First-principles data

crystal, symmetry, system, functional, remark, result
BaVO2(AsO4), No. 14, electrons as charge carriers, HSE06+SOC, "The electrons are so heavy that they may hop rather than move in bands, which the calculation assumes", highest power factor over relaxation time (300 K) 4.7 ×10¹⁰ W/(m K² s); highest power factor over relaxation time (600 K) 3.4 ×10¹⁰ W/(m K² s); highest power factor over relaxation time (900 K) 2.7 ×10¹⁰ W/(m K² s)
Cs8Pb7ZnO12, No. 146, "light: 450, lifetime: 1, gap: G0W0, bands: semilocal", "G0W0@r2SCAN, with r2SCAN's spin-orbit correction", -, calculated band gap in the cell 2.86 eV
La3Mn2N6, I4/mmm, -, DFT (r2SCAN), -, absorption of a small sphere in water (400 to 700 nm) 13 μm²/μm³; absorption of a small sphere in water (700 to 1350 nm) 7.9 μm²/μm³
Sc2GaGe, No. 38, -, DFT (r2SCAN), -, interband ε2 (0.5 eV) 32; interband ε2 (0.75 eV) 31; interband ε2 (1 eV) 17; interband ε2 (1.25 eV) 9.2; interband ε2 (1.5 eV) 15; interband ε2 (2 eV) 12